Computed values

## HfNa$_2$PaTe$_4$ [P2/m, monoclinic]
r2SCAN+rVV10 results
magnetisation: 0.13 T
spin polarisation at Fermi level: 29 %